DFT results

We ran r²SCAN on F6NaP [Fm-3m] and found that its cell volume (Z = 4) is 467.2 Å³. When GaPtTi [P6_3/mmc] is calculated with MACE-MPA-0 (machine-learned potential), the cell volume (Z = 2) is 91.85 Å³. When K2O4U [I4/mmm] is calculated with HSE06, the cell volume (Z = 2) is 248.6 Å³. When La6Li3MgSr2 [I4mm] is calculated with GGA-PBEsol, the conventional cell volume (24 atoms) is 789.3 Å³ and the volume per atom is 32.89 Å³. When 27R-SiC [R3m] is calculated with Tersoff (force field), the volume of the conventional unit cell (hexagonal axes, Z = 27) is 529.1 Å³. We ran GGA-PBEsol on CuSeO4 [Cmcm] and found that its cell volume V (24 atoms) is 286.1 Å³ and its volume per atom is 11.92 Å³. When As4MgNaPSi [I-4] is calculated with r²SCAN, the unit cell volume is 372.2 Å³ and the number of formula units Z is 2. We ran r²SCAN on Mn2Ga2S5 [P-3m1] and found that its unit cell volume (9 atoms) is 182.6 Å³. When NPdSSc [P4/mmm] is calculated with GGA-PBEsol, the conventional cell volume (Z = 1) is 55.27 Å³. We ran r²SCAN on CoCu2Ru [P4/mmm] (remark: doubtful) and found that its cell volume (4 atoms) is 48.57 Å³. When SiGeS2Se2 [P21] is calculated with LDA, the unit-cell volume (12 atoms) is 286.4 Å³. When Ba2GaPd6Sn [C2/m] is calculated with r²SCAN, the cell volume (Z = 2) is 458.8 Å³ and the volume per atom is 22.94 Å³. When AsCa3Cl3 [Pm-3m] is calculated with PET-MAD-S 1.6 (machine-learned potential), the unit cell volume is 190.0 Å³, the number of formula units Z is 1 and the volume per atom is 27.14 Å³. We ran r²SCAN on Au5MgY4 [P4/mmm] and found that its cell volume V (Z = 1) is 220.3 Å³ and its volume per atom is 22.03 Å³. When NbZr7 [P-6m2] is calculated with r²SCAN, the cell volume V is 182.2 Å³ and the number of formula units Z is 1. We ran r²SCAN on B8MgY [Cmmm] and found that its unit cell volume is 396.4 Å³, its number of atoms in the cell is 40 and its volume per atom is 9.910 Å³. We ran r2SCANh on ordered AgIn0.5Ga0.5Se2 [I-42m] and found that its cell volume (16 atoms) is 420.5 Å³. We ran GGA-PBE on orthorhombic SiS2 [Ibam] and found that its cell volume is 396.2 Å³ and its number of formula units Z is 4. When BaCrNbO6Pb [F-43m] is calculated with GGA-PBEsol, the unit cell volume is 501.1 Å³ and the number of atoms in the cell is 40. We ran LDA on GeNi2SiTi2 [R3m] and found that its conventional cell volume (hexagonal axes) is 502.7 Å³ and its number of formula units Z is 6. We ran rVV10 on S2Se2SnZr [Cm] and found that its cell volume (Z = 2) is 305.1 Å³. When AgAl3Co [P3m1] is calculated with r²SCAN, the unit cell volume (Z = 1) is 76.08 Å³. We ran BEEF-vdW on AsSbTe3 [C2/m] and found that its cell volume is 656.0 Å³, its number of atoms in the cell is 20 and its volume per atom is 32.80 Å³. When CuFe5N4 [P1] is calculated with r²SCAN, the unit cell volume is 106.5 Å³ and the number of atoms in the cell is 10. We ran r²SCAN on Y9C [P63/mmc] and found that its conventional cell volume (20 atoms) is 620.6 Å³. We ran r²SCAN on GeMn3Sc2 [Ama2] and found that its unit-cell volume (Z = 4) is 402.7 Å³. We ran r²SCAN on K3La3ZrO8 [R-3m] and found that its volume of the conventional unit cell (hexagonal axes, 45 atoms) is 842.0 Å³. We ran HSE06+D3(BJ) on IrOI2 [Immm] and found that its volume of the unit cell is 184.5 Å³ and its number of formula units Z is 2. We ran MACE-MPA-0 (machine-learned potential) on BaCuO2 [Cmcm] and found that its unit cell volume is 271.6 Å³, its number of formula units Z is 4 and its volume per atom is 16.97 Å³. We ran HSE06 on Au2Cu [P4/nmm] and found that its unit cell volume is 94.32 Å³ and its number of formula units Z is 2. We ran SevenNet-l3i5 (machine-learned potential) on ScNbO4 [Cmmm] and found that its unit cell volume (Z = 2) is 147.7 Å³ and its volume per atom is 12.31 Å³. When Al2CaMg2 [I4/mmm] is calculated with GGA-PBEsol, the unit cell volume is 236.3 Å³, the number of atoms in the cell is 10 and the volume per atom is 23.63 Å³.